PBEsol+DMFT gives RuPbO₃ (No. 62) (at 2 GPa) a γel of 22.665 mJ/(mol K²). PBEsol+DMFT predicts that Ti₂PtSe₂Te₄ (No. 187) (using the PtMo₂Se₂Te₄ cell parameters) has a γel of 19.665 mJ/(mol K²). PBEsol+DMFT gives Fe₂MgB₂ (No. 139) a γel of 29.105 mJ/(mol K²). PBEsol+DMFT predicts that NbWCd₂N₄ (No. 187) has a γel of 10.632 mJ/(mol K²). PBEsol+DMFT gives VNb₃As₄Te₄ (No. 5) (at 8 GPa) a γel of 63.10 mJ/(mol K²). PBEsol+DMFT predicts that Ru2HfVN4 (R3m) has a γel of 47.704 mJ/(mol K²). PBEsol+DMFT gives GaCoTaLi(110) (No. 216) (4.1 Å thick layer) a γel of 13.800 mJ/(mol K²). PBEsol+DMFT predicts that Fe₂ZrB₄ (No. 71) (using the TaFe₂B₄ cell parameters) has a γel of 28.805 mJ/(mol K²). Experimentally, NbO (Pm-3m) has a Sommerfeld coefficient of 2.48 mJ/(mol K²) (ordered defect NaCl). PBEsol+DMFT predicts that NbO (No. 221) has a γel of 2.722 mJ/(mol K²). PBEsol+DMFT gives FeCrNbTa (No. 99) a γel of 9.332 mJ/(mol K²). PBEsol+DMFT gives SrTi2O4 (Cmcm) a γel of 10.150 mJ/(mol K²). PBEsol+DMFT predicts that the (0001) surface of SnNi2Se3 (P-3m1) (5.1 Å film) has a γel of 8.676 mJ/(mol K²).